DFT results

luzonite-type In0.25Ga0.75P (P-43m); DFT-r2SCAN (remark: signs depend on the cell's orientation); Pockels coefficient (r41): -1.59 pm/V
tetragonal MgAl2Se4 (magnesium aluminum selenide) (I-4); r2SCAN and r2SCAN+rVV10 (remark: signs depend on the cell's orientation); Pockels coefficient (r41): -1.51 pm/V; Pockels coefficient (r63): -1.29 pm/V; Pockels coefficient (r13): 0.32 pm/V; Pockels coefficient (r51): 0.21 pm/V
hexagonal BaCa2Y6O12 (barium calcium yttrium oxide) (P-6); DFT-r2SCAN (remark: signs depend on the cell's orientation); Pockels coefficient (r11): -0.14 pm/V; Pockels coefficient (r22): 0.02 pm/V
triclinic AgPd(BF4)F2 (P1); DFT-r2SCAN (remark: signs depend on the cell's orientation); Pockels coefficient (r33): -0.88 pm/V; Pockels coefficient (r43): 0.85 pm/V; Pockels coefficient (r63): 0.76 pm/V; Pockels coefficient (r53): -0.64 pm/V; Pockels coefficient (r32): -0.38 pm/V; Pockels coefficient (r61): 0.38 pm/V
monoclinic Ga2S3 (gallium sulfide) (Cm); r2SCAN and r2SCAN+rVV10 (remark: signs depend on the cell's orientation); Pockels coefficient (r62): -1.87 pm/V; Pockels coefficient (r42): -1.57 pm/V; Pockels coefficient (r31): 1.52 pm/V; Pockels coefficient (r53): 1.49 pm/V; Pockels coefficient (r13): -1.36 pm/V; Pockels coefficient (r33): 1.33 pm/V
alpha-HgS; r2SCAN and r2SCAN+rVV10 (remark: signs depend on the cell's orientation); Pockels coefficient (r11): 4.70 pm/V; Pockels coefficient (r41): -1.21 pm/V
monoclinic SrAlSiN3 (P2_1); DFT-r2SCAN (remark: signs depend on the cell's orientation); Pockels coefficient (r12): -0.13 pm/V; Pockels coefficient (r43): 0.01 pm/V
monoclinic CdSiAsP (Cc); DFT-r2SCAN (remark: signs depend on the cell's orientation); Pockels coefficient (r53): 0.23 pm/V; Pockels coefficient (r21): 0.22 pm/V; Pockels coefficient (r62): 0.18 pm/V; Pockels coefficient (r33): -0.01 pm/V
GeAsP (C2); r2SCAN and r2SCAN+rVV10 (remark: signs depend on the cell's orientation); Pockels coefficient (r32): -1.49 pm/V; Pockels coefficient (r43): -1.45 pm/V; Pockels coefficient (r61): 1.45 pm/V; Pockels coefficient (r52): -1.34 pm/V; Pockels coefficient (r12): 1.30 pm/V; Pockels coefficient (r63): -1.24 pm/V
triclinic IrSi3As2 (P1); DFT-r2SCAN (remark: signs depend on the cell's orientation); Pockels coefficient (r12): 0.20 pm/V; Pockels coefficient (r61): 0.14 pm/V; Pockels coefficient (r63): 0.13 pm/V; Pockels coefficient (r32): -0.11 pm/V; Pockels coefficient (r42): 0.01 pm/V; Pockels coefficient (r51): 0.00 pm/V
HP-Bi2O3; DFT-r2SCAN (remark: signs depend on the cell's orientation); Pockels coefficient (r33): 9.50 pm/V; Pockels coefficient (r51): -2.71 pm/V; Pockels coefficient (r13): -1.89 pm/V; Pockels coefficient (r11): 0.50 pm/V
tetragonal MgGeN2 (I-42d); DFT-r2SCAN (remark: signs depend on the cell's orientation); Pockels coefficient (r63): 0.25 pm/V; Pockels coefficient (r41): -0.06 pm/V
triclinic MgAl2TeSe3 (P1); r2SCAN and r2SCAN+rVV10 (remark: signs depend on the cell's orientation); Pockels coefficient (r43): 0.16 pm/V; Pockels coefficient (r62): -0.12 pm/V; Pockels coefficient (r12): 0.10 pm/V; Pockels coefficient (r21): 0.05 pm/V; Pockels coefficient (r22): -0.02 pm/V; Pockels coefficient (r61): 0.02 pm/V
monoclinic Nb12WO33; DFT-r2SCAN (remark: signs depend on the cell's orientation); Pockels coefficient (r52): -0.37 pm/V; Pockels coefficient (r63): 0.01 pm/V
monoclinic VO2F (Cc); DFT-r2SCAN (remark: signs depend on the cell's orientation); Pockels coefficient (r13): 10.1 pm/V; Pockels coefficient (r21): -9.52 pm/V; Pockels coefficient (r62): 6.05 pm/V; Pockels coefficient (r11): 4.47 pm/V
hexagonal NaY3SiS7 (P6_3); DFT-r2SCAN (remark: signs depend on the cell's orientation); Pockels coefficient (r13): 2.03 pm/V; Pockels coefficient (r33): -1.52 pm/V; Pockels coefficient (r51): 0.38 pm/V; Pockels coefficient (r41): -0.17 pm/V
beta-BaB2O4; DFT-r2SCAN (remark: signs depend on the cell's orientation); Pockels coefficient (r22): 2.93 pm/V; Pockels coefficient (r51): -0.39 pm/V; Pockels coefficient (r13): 0.05 pm/V; Pockels coefficient (r33): -0.02 pm/V
orthorhombic Ca2ScGaS5 (calcium scandium gallium sulfide) (Cmc2_1); DFT-r2SCAN (remark: signs depend on the cell's orientation); Pockels coefficient (r42): -1.32 pm/V; Pockels coefficient (r13): 1.20 pm/V; Pockels coefficient (r51): 0.98 pm/V; Pockels coefficient (r23): -0.46 pm/V; Pockels coefficient (r33): -0.04 pm/V
tetragonal ZnIn2GeN4 (I-42m); DFT-r2SCAN (remark: signs depend on the cell's orientation); Pockels coefficient (r63): -1.71 pm/V; Pockels coefficient (r41): -1.22 pm/V
monoclinic Bi4V2O11 (bismuth vanadium oxide) (Cm); DFT-r2SCAN (remark: signs depend on the cell's orientation); Pockels coefficient (r11): -9.54 pm/V; Pockels coefficient (r62): -7.08 pm/V; Pockels coefficient (r33): 6.96 pm/V; Pockels coefficient (r21): -5.98 pm/V; Pockels coefficient (r42): 5.49 pm/V; Pockels coefficient (r31): -2.13 pm/V
Mg3CdTe4 (P-43m); r2SCAN and r2SCAN+rVV10 (remark: signs depend on the cell's orientation); Pockels coefficient (r41): -2.61 pm/V
tetragonal AgMg2InS4 (silver magnesium indium sulfide) (I-42m); DFT-r2SCAN (remark: signs depend on the cell's orientation); Pockels coefficient (r63): 1.81 pm/V; Pockels coefficient (r41): 1.30 pm/V
tetragonal CaAg2TiS4 (calcium silver titanium sulfide) (I-42m); DFT-r2SCAN (remark: signs depend on the cell's orientation); Pockels coefficient (r41): 6.24 pm/V; Pockels coefficient (r63): 5.71 pm/V
Ag2SiS3 (Cc); DFT-r2SCAN (remark: signs depend on the cell's orientation); Pockels coefficient (r11): 4.54 pm/V; Pockels coefficient (r21): -2.82 pm/V; Pockels coefficient (r62): -2.31 pm/V; Pockels coefficient (r51): 2.05 pm/V; Pockels coefficient (r42): 2.02 pm/V; Pockels coefficient (r23): 1.64 pm/V
monoclinic InAl2P3 (indium aluminum phosphide) (Cc); DFT-r2SCAN (remark: signs depend on the cell's orientation); Pockels coefficient (r33): -1.63 pm/V; Pockels coefficient (r21): -1.15 pm/V; Pockels coefficient (r62): -1.12 pm/V; Pockels coefficient (r11): 1.06 pm/V; Pockels coefficient (r51): 0.78 pm/V; Pockels coefficient (r42): 0.78 pm/V
Ag2ZnSiS4 (Pmn21); DFT-r2SCAN (remark: signs depend on the cell's orientation); Pockels coefficient (r33): -2.72 pm/V; Pockels coefficient (r23): 1.58 pm/V; Pockels coefficient (r42): 1.23 pm/V; Pockels coefficient (r51): 1.22 pm/V; Pockels coefficient (r13): 0.68 pm/V
tetragonal GaSbO4 (I4_1md); DFT-r2SCAN (remark: signs depend on the cell's orientation); Pockels coefficient (r33): 0.45 pm/V; Pockels coefficient (r13): 0.44 pm/V; Pockels coefficient (r51): -0.05 pm/V
rhombohedral BiGa3(BO3)4 (R32); DFT-r2SCAN (remark: signs depend on the cell's orientation); Pockels coefficient (r11): -1.35 pm/V; Pockels coefficient (r41): 0.14 pm/V
triclinic ZnIn2Te3S (P1); r2SCAN and r2SCAN+rVV10 (remark: signs depend on the cell's orientation); Pockels coefficient (r22): -0.75 pm/V; Pockels coefficient (r32): -0.70 pm/V; Pockels coefficient (r33): 0.60 pm/V; Pockels coefficient (r23): 0.60 pm/V; Pockels coefficient (r11): 0.54 pm/V; Pockels coefficient (r51): 0.50 pm/V
Ba(AsF6)2 (P1); r2SCAN and r2SCAN+rVV10 (remark: signs depend on the cell's orientation); Pockels coefficient (r63): 0.17 pm/V; Pockels coefficient (r43): -0.10 pm/V; Pockels coefficient (r13): -0.08 pm/V; Pockels coefficient (r23): 0.07 pm/V; Pockels coefficient (r21): -0.05 pm/V; Pockels coefficient (r31): -0.05 pm/V
monoclinic CdZn2Se3 (cadmium zinc selenide) (Cc); r2SCAN and r2SCAN+rVV10 (remark: signs depend on the cell's orientation); Pockels coefficient (r42): 1.65 pm/V; Pockels coefficient (r51): 1.62 pm/V; Pockels coefficient (r53): -0.06 pm/V
CaSb2S4 (C2); r2SCAN and r2SCAN+rVV10 (remark: signs depend on the cell's orientation); Pockels coefficient (r63): 3.76 pm/V; Pockels coefficient (r41): 3.19 pm/V; Pockels coefficient (r22): -2.70 pm/V; Pockels coefficient (r32): 1.11 pm/V; Pockels coefficient (r12): -1.11 pm/V; Pockels coefficient (r61): -1.05 pm/V